Calculated properties

crystal	symmetry	system	expt.	method	remark	result
ordered InP0.75As0.25	P3m1, No. 156	+2.4% [0001] uniaxial strain	-	r2SCAN	-	lowest zone-center optical phonon frequency (negative if imaginary) 41.39 cm-1
Ca3SeC3(11-20) surface	P-6m2, No. 187	t_film = 4.0 Å	-	MACE-MPA-0 (machine-learned potential)	-	surface energy 0.6 J/m2
cesium indium fluoride Cs3In2F9	P-3m1, No. 164	-	-	r2SCAN	-	per-atom electron population of the occupied Cs(5p) states 5.9; occupied Cs 5p band center relative to the valence band maximum -4.30 eV; per-atom electron population of the occupied In(5s) states 0.4; occupied In 5s band center relative to the valence band maximum -4.01 eV; per-atom electron population of the occupied In(5p) states 0.6; occupied In 5p band center relative to the valence band maximum -2.82 eV
kesterite Ag2ZnSnTe4	-	N_{Te} center, at the defect's most favorable μ limit	-	r2SCAN+rVV10 with HSE06 band edges	-	defect formation enthalpy with the Fermi energy at midgap 3.26 eV
CaPt3In2 intermetallic	P6/mmm, No. 191	-	-	r2SCAN	-	EFG Vzz (Ca) 0.57 ×10²¹ V/m²; calcium electric field gradient (EFG) asymmetry parameter 0.00; size of the Ca NMR quadrupolar coupling CQ 0.566 MHz; highest ν_NQR(Ca) 0.121 MHz; EFG Vzz (In) -14.2 ×10²¹ V/m²; indium electric field gradient (EFG) asymmetry parameter 0.00
tetragonal SrTiO3	I4/mcm, No. 140	migration of the Zr interstitial, charge state +4	-	r2SCAN	-	three-dimensional migration energy 2.79 eV
Na6O(PO4)Cl	F-43m	-	-	HSE06	-	calculated minimum direct band gap 4.13 eV
lithium calcium phosphide LiCaP	Pnma, No. 62	-	-	r2SCAN	-	EFG Vzz (Li) -0.039 ×10²¹ V/m²; lithium electric field gradient (EFG) asymmetry parameter 0.79; size of the Li NMR quadrupolar coupling CQ 0.038 MHz; highest ν_NQR(Li) 0.021 MHz; EFG Vzz (Ca) 1.70 ×10²¹ V/m²; calcium electric field gradient (EFG) asymmetry parameter 0.15
Ca4IrGa12	Im-3m	-	-	r2SCAN	-	unscreened plasma frequency 4.27 eV; vF,rms 5.33 ×10⁵ m/s; ρ0λ product 15.9 ×10⁻¹⁶ Ω m²
α-MgAgSb	-	Ag_{i} center, at the defect's most favorable μ limit	-	r2SCAN with HSE06 band edges	-	formation energy in the +1 charge state with the Fermi level at the valence band maximum 0.58 eV; formation energy in the 0 charge state with the Fermi level at the valence band maximum 0.87 eV
ordered LaCl1.5I1.5	P-6, No. 174	-	-	r2SCAN	doubtful	electron effective mass m* 3.15 m0
titanium selenide Ti3Se2	I4/mmm, No. 139	-	-	r2SCAN+rVV10	-	exfoliation energy (E_exf) 27.6 meV Å⁻²; E_exf per atom 62 meV per atom; monolayer density of states at the Fermi level 0.38 per eV per atom; monolayer work function 4.31 eV; single-layer thickness (outermost atoms, center to center) 5.29 angstrom
manganese cobalt boride MnCoB3	Cmcm, No. 63	-	-	r2SCAN	-	bulk modulus 247 GPa
Sc8FeCu2 intermetallic	C2/m, No. 12	-	-	r2SCAN	-	bulk modulus 71 GPa
InAlTe3	Cc	at 300 K	-	r2SCAN+rVV10	-	median mean free path of heat-carrying phonons 62 nm; median vg of heat-carrying phonons 1.6 km/s; median relaxation time of heat-carrying phonons 37 ps
C11H11ClN2O2S	P-1, No. 2	-	-	r2SCAN+rVV10	-	Pugh ratio (K/G) 2.52; compressional wave velocity 3.48 km/s; S-wave velocity VS 1.77 km/s; average acoustic velocity 1.99 km/s; Debye temp. 273 K; minimum lattice thermal conductivity 0.83 W m-1 K-1
titanium palladium indium antimonide Ti2Pd2InSb	I-42d, No. 122	evaluated at temperature T = 600 K	-	r2SCAN	-	third-order force as a percentage of the second-order force for classical thermal displacements 23; 100 × τ_4ph⁻¹/τ_total⁻¹ for heat-carrying modes 9; wave-like tunneling share of κL in percent 4
NbReS3Se	P3m1, No. 156	-	-	r2SCAN+D3(BJ)	-	lowest zone-center optical phonon frequency (negative if imaginary) 29.31 cm-1
ordered SnS0.5Te0.5	Pmn21, No. 31	fixed Ge2STe cell	-	r2SCAN+rVV10	without LO-TO splitting	top zone-centre optical mode 263 cm-1
Ti5MoZn4	P4/mmm	-	-	r2SCAN	-	density of states at the Fermi energy 0.55 per eV per atom
copper magnesium oxide CuMg2O3	C2/m, No. 12	evaluated at temperature T = 600 K	-	r2SCAN	-	third-order force as a percentage of the second-order force for classical thermal displacements 22; 100 × τ_4ph⁻¹/τ_total⁻¹ for heat-carrying modes 17; wave-like tunneling share of κL in percent 9
yttrium niobium selenide YNb3Se6	P63/mcm, No. 193	-	-	r2SCAN	-	per-atom electron population of the occupied Y(4d) states 1.8; per-atom electron population of the occupied Nb(4d) states 4.2; occupied Nb 4d band center relative to the valence band maximum -2.96 eV; per-atom electron population of the occupied Se(4p) states 4.4; occupied Se 4p band center relative to the valence band maximum -4.02 eV
FeTe2	Pa-3	-	FeTe2 (Pnnm): density 8.094 g/cm³ (300 K), cohesive energy 3.02 eV per atom (atomization enthalpy at 298 K, from formation enthalpy)	r2SCAN	-	crystallographic density Dx 6.96 g/cc; energy relative to competing phases 46 meV per atom; crystal binding energy relative to isolated atoms 3.11 eV atom⁻¹; N(EF) 0.43 per eV per atom
V2OF5	P1, No. 1	-	-	r2SCAN+U shifted to the HSE06 gap	-	photon energy hν at the 1 per micron onset of direct absorption 2.95 eV; calculated onset energy in excess of the band gap Eg 0.16 eV; photon energy hν at the 10 per micron onset of direct absorption 3.11 eV; 589 nm absorption coefficient due to k-conserving transitions 0.00 per μm; ideal solar cell efficiency for a 0.5 μm thick absorber with direct absorption only 5.1 %